First-principles data

Within r2SCAN meta-GGA, Ba3(PO4)2 in R-3m is found to have a volume of the unit cell (hexagonal axes, 39 atoms) of 574.5 Å³.

Within DFT (PBEsol), RhNiAl2 in P4/mmm is found to have a volume of the unit cell (Z = 1) of 50.28 Å³.

Within DFT-LDA, InBN2 in Amm2 is found to have a volume of the unit cell (8 atoms) of 90.12 Å³ and a volume per atom of 11.27 Å³.

Within DFT-LDA, SnGe in I-4m2 is found to have a volume of the unit cell of 88.07 Å³ and a number of formula units Z of 2.

TiCu2Sn in P4/mmm was studied in SevenNet-l3i5 (machine-learned potential), where its volume of the unit cell equals 63.41 Å³ and its number of atoms in the cell equals 4.

Within SCAN+rVV10, PbZrS3 in Pm-3m is found to have a volume of the unit cell (Z = 1) of 122.9 Å³ and a volume per atom of 24.58 Å³.

WMoN2 in P63/mmc was studied in MACE-MPA-0 (machine-learned potential), where its volume of the unit cell equals 79.35 Å³ and its number of formula units Z equals 2.

Cd2Sn2S3Se in R3m was studied in MS-PBEl, where its volume of the unit cell (hexagonal axes, 24 atoms) equals 561.2 Å³.

MnFe3Ga in P21/m was studied in r2SCAN meta-GGA, where its volume of the unit cell (Z = 2) equals 126.2 Å³ and its volume per atom equals 12.62 Å³.

SrCaTiO4 in P4/nmm was studied in r2SCAN meta-GGA, where its volume of the unit cell equals 181.6 Å³ and its number of formula units Z equals 2.

Within r2SCAN+D3(BJ)-ATM, 1T-SnSe2 in P-3m1 is found to have a volume of the unit cell of 79.63 Å³, a number of formula units Z of 1 and a volume per atom of 26.54 Å³.

TaRh in P4/nmm was studied in MS-PBEl, where its volume of the unit cell equals 63.57 Å³, its number of formula units Z equals 2 and its volume per atom equals 15.89 Å³.

rock salt SrSe was studied in PET-OMat-S (machine-learned potential), where its volume of the unit cell (Z = 4) equals 250.6 Å³.

Within HSE06 hybrid DFT, CdGa4As4S in R3m is found to have a volume of the unit cell (hexagonal axes) of 701.7 Å³ and a number of atoms in the cell of 30.

Within DFT (PBEsol), Ga2Al2AsSb3 in Cm is found to have a volume of the unit cell of 436.5 Å³ and a number of formula units Z of 2.

tetragonal Na2ZnSnS4 was studied in r2SCAN meta-GGA, where its volume of the unit cell (Z = 2) equals 393.0 Å³ and its volume per atom equals 24.56 Å³.

Bi2O2Se in I4/mmm was studied in r2SCAN meta-GGA, where its volume of the unit cell (Z = 2) equals 186.6 Å³.

Y2Ni2Sn in Immm was studied in DFT (PBEsol), where its volume of the unit cell (Z = 2) equals 192.8 Å³.

WZ GaAs was studied in DFT-LDA, where its volume of the unit cell equals 88.35 Å³, its number of formula units Z equals 2 and its volume per atom equals 22.09 Å³.

Within vdW-DF3-opt2, PdW18S35 in P3m1 is found to have a volume of the unit cell (Z = 1) of 957.4 Å³.

Zr8Zn2CdInC4 in Imm2 was studied in SevenNet-l3i5 (machine-learned potential), where its volume of the unit cell equals 573.6 Å³ and its number of formula units Z equals 2.

Li2FeInO4 in Pmm2 was studied in r2SCAN meta-GGA, where its volume of the unit cell (8 atoms) equals 93.20 Å³ and its volume per atom equals 11.65 Å³.

Within r2SCAN+U, LiFeGe2O6 in C2/c is found to have a volume of the unit cell of 436.0 Å³ and a number of formula units Z of 4.

Pb3Hg3SeS5 in Cm was studied in DFT (PBEsol), where its volume of the unit cell equals 642.0 Å³ and its number of atoms in the cell equals 24.

Within MACE-MPA-0 (machine-learned potential), InGa5B2P8 in R3m is found to have a volume of the unit cell (hexagonal axes) of 921.4 Å³ and a number of atoms in the cell of 48.

Within r2SCAN+rVV10, ordered K0.5Na0.5Mn2AsTe in Amm2 is found to have a volume of the unit cell (20 atoms) of 503.8 Å³.

ScFeGa5 in P4/mmm was studied in r2SCAN meta-GGA, where its volume of the unit cell equals 113.4 Å³ and its number of atoms in the cell equals 7.

Within PET-OMAD-S (machine-learned potential), ordered In0.5Al0.5 in Cmmm is found to have a volume of the unit cell of 86.10 Å³ and a number of atoms in the cell of 4.

ordered HgS0.25Se0.25Te0.5 in R3m was studied in DFT (PBEsol), where its volume of the unit cell (hexagonal axes) equals 740.2 Å³, its number of atoms in the cell equals 24 and its volume per atom equals 30.84 Å³.

HfTi2PtAu2Al3 in Amm2 was studied in optB88-vdW, where its volume of the unit cell equals 309.7 Å³ and its number of atoms in the cell equals 18.

UTi2O6 in C2/m was studied in r2SCAN meta-GGA, where its volume of the unit cell equals 225.0 Å³ and its number of atoms in the cell equals 18.

WVC2 in R-3m was studied in HISS+SOC, where its volume of the unit cell (hexagonal axes, 12 atoms) equals 112.3 Å³.